Calculated properties

Within r²SCAN+rVV10, PbAsF₇(101) surface (space group P-1, #2) (F-terminated, with Pb and F beneath) is found to have an outward relaxation of surface F atoms relative to the slab center of 0.13 Å. Bi₂WHf₆ (space group P-62m, #189) was studied in r²SCAN, where its occupation n_5d per Hf atom equals 3.1, its occupied Hf 5d band center relative to the Fermi level equals -1.96 eV, its occupation n_5d per W atom equals 5.1, its occupied W 5d band center relative to the Fermi level equals -2.25 eV, its occupation n_6s per Bi atom equals 1.5 and its occupied Bi 6s band center relative to the Fermi level equals -12.01 eV. Within r²SCAN, Ga₂Rh₂CaB (space group P4/mmm, #123) is found to have an occupation n_2p per B atom of 2.3 and an occupied B 2p band center relative to the Fermi level of -4.60 eV. (HCl)2(Cl2) (space group Cm) was studied in r²SCAN+rVV10, where its hull distance equals 29 meV per atom, its E_coh per atom equals 2.11 eV atom⁻¹ and its density ρ equals 1.85 g/cm³. Within r²SCAN, InSc₂ (space group P6₃/mmc, #194) is found to have an average Sc Bader charge of 1.23 e and an average In Bader charge of -2.46 e. Within r²SCAN, Fr2PuO4 (space group I4/mmm) is found to have a calculated smallest direct band-gap energy E_g,dir of 0.98 eV. C₁₁H₁₈O₃S₂ (space group C2, #5) was studied in r²SCAN+rVV10, where its cell volume per atom equals 8.8 A^3/atom. Within r²SCAN, the Sn/Cd₂SeTe(110) interface is found to have an areal energy density of the interface of 0.40 J/m2. CaNa₂P₄O₁₂ (space group P4/nbm, #125) was studied in r²SCAN, where its electronic contribution to the dielectric constant equals 2.50, its ionic part of the relative permittivity equals 4.42, its refractive index n equals 1.58, its linear birefringence equals 0.045, its normal-incidence reflectivity from ε_∞ equals 0.051 and its electronic contribution to the polarizability equals 18.3 Å³ per formula unit. Within r²SCAN+U, Cr₂O₅ (space group P2₁2₁2₁, #19) is found to have an effective mass of holes in the a direction of 2.9 m_e, a b-axis hole effective mass of 6.2 m_e and a hole effective mass along c of 8.6 m_e. BaCa2Mg2In2 (space group R-3m) was studied in GGA-PBEsol, where its lowest Γ-point phonon frequency excluding acoustic modes (imaginary reported as negative) equals 59.61 cm^-1. Ag₂Mg₃ (space group I4/mmm, #139) was studied in r²SCAN, where its principal EFG component V_zz at the Ag site equals -0.25 ×10²¹ V/m² and its EFG asymmetry parameter η at the Ag site equals 0.00. the SiGe (Ge content 75%)/SiGe (Ge content 21.875%) heterojunction on Si₀.₅₆₂₅Ge₀.₄₃₇₅(110) was studied in HSE06+SOC, where its conduction-band edge of Si₀.₇₈₁₂₅Ge₀.₂₁₈₇₅ above that of Si₀.₂₅Ge₀.₇₅ equals -0.245 eV, its valence-band edge of Si₀.₂₅Ge₀.₇₅ above that of Si₀.₇₈₁₂₅Ge₀.₂₁₈₇₅ equals 0.478 eV, its calculated E_g(Si₀.₂₅Ge₀.₇₅) equals 0.773 eV and its calculated E_g(Si₀.₇₈₁₂₅Ge₀.₂₁₈₇₅) equals 1.01 eV. YAl2N3 (space group Cmc21) was studied in r²SCAN, where its F_vib including zero-point energy at 50 K equals 84 meV per atom, its F_vib including zero-point energy at 100 K equals 83 meV per atom, its F_vib including zero-point energy at 200 K equals 77 meV per atom, its F_vib including zero-point energy at 298 K equals 65 meV per atom, its F_vib including zero-point energy at 600 K equals -3 meV per atom and its F_vib including zero-point energy at 1000 K equals -147 meV per atom. VCo₄NiS₈ (space group R3m, #160) was studied in r²SCAN, where its √⟨u²⟩ per Cartesian component for Ni at 0 K equals 0.040 Å, its √⟨u²⟩ per Cartesian component for Co at 0 K equals 0.038 Å, its √⟨u²⟩ per Cartesian component for V at 0 K equals 0.039 Å and its √⟨u²⟩ per Cartesian component for S at 0 K equals 0.045 Å. Within r²SCAN+U, KFeCr2O8 (space group C2/m) is found to have an elastic modulus c11 of 46.7 GPa, an elastic modulus c12 of 25.6 GPa, an elastic modulus c13 of 9.2 GPa, an elastic modulus c22 of 130 GPa, an elastic modulus c23 of 26.9 GPa and an elastic modulus c33 of 45.9 GPa. Within r²SCAN+rVV10, InRb₃S₃ (space group C2/m, #12) (T = 300 K) is found to have a median MFP of heat-carrying phonons of 16 nm, a median phonon group velocity (heat-carrying modes) of 1.7 km/s and a median lifetime of heat-carrying phonons of 8.4 ps. Within HSE, ordered LiMg₀.₅Zn₀.₅N (space group R3m, #160) is found to have a calculated band-gap energy of 2.56 eV. Ge₄₀Se₁₅Te₄₅ glass was studied in r²SCAN+rVV10 (remark: a learned potential made the glass; this method failed its lab check; its conductivities tend to be low), where its AF thermal conductivity at 100 K equals 0.138 W/(m·K), its AF thermal conductivity at 150 K equals 0.144 W/(m·K), its AF thermal conductivity at 200 K equals 0.146 W/(m·K), its AF thermal conductivity at 250 K equals 0.148 W/(m·K), its AF thermal conductivity at 400 K equals 0.149 W/(m·K) and its AF thermal conductivity at 500 K equals 0.149 W/(m·K). C₁₄H₈CuF₄N₄O₄ (space group P-1, #2) was studied in r²SCAN+rVV10, where its elastic modulus c11 equals 46.8 GPa, its elastic modulus c12 equals 28.6 GPa, its elastic modulus c13 equals 2.9 GPa, its elastic modulus c22 equals 26.9 GPa, its elastic modulus c23 equals 8.0 GPa and its elastic modulus c33 equals 37.3 GPa. ordered Ga₀.₅Al₀.₅P (space group C2/m, #12) was studied in GFN1-xTB (tight binding), where its cell volume per atom equals 23.1 A^3/atom. Within r²SCAN+rVV10 with HSE06 band edges, AlAs(110) on SrZn₂As₂(10-11) is found to have a valence-band edge of AlAs above that of SrZn₂As₂ of -0.75 eV and a conduction-band edge of AlAs above that of SrZn₂As₂ of 0.14 eV. BaBi2F12 (space group P1) was studied in r²SCAN and r²SCAN+rVV10, where its low-frequency dielectric constant equals 7.2. Within r²SCAN, FeLa₂RaS₅ (space group I4/mcm, #140) is found to have an electron mass m* in the basal (ab) plane of 7.8 m_e and a m_e* along c of 3.7 m_e.